With r2SCAN, we obtain for LuMnGe (Pnma) a unit cell volume (12 atoms) of 224.3 Å³. With rev-vdW-DF2, we obtain for gold trichloride (P2_1/c) a unit cell volume (Z = 4) of 414.6 Å³. Calculations on ScInN2 (R3m) with PBEsol yield a unit cell volume (hexagonal axes) of 177.0 Å³ and a number of formula units Z of 3. Calculations on Sr2PtZn (Amm2) with PBEsol yield a unit cell volume of 220.9 Å³ and a number of atoms in the cell of 8. Calculations on Ge5STe4 (I4/mmm) with vdW-DF-C09 yield a unit cell volume of 508.2 Å³, a number of formula units Z of 2 and a volume per atom of 25.41 Å³. Calculations on ZrCo7 (Fm-3m) with OFR2 yield a unit cell volume (Z = 4) of 370.6 Å³. With r2SCAN, we obtain for BaAl2SnO6 (P4/mmm) a unit cell volume of 106.7 Å³ and a number of formula units Z of 1. Calculations on Co3Fe (Pm-3m) with LDA (remark: not the ground state) yield a unit cell volume (Z = 1) of 38.84 Å³.